Computed values

| formula | symmetry | theory | DOS near EF (about ±0.4 eV) [states/eV per atom] |
|---|---|---|---|
| Ba4CaTa3O12 | Im-3m | TM | 0.251 |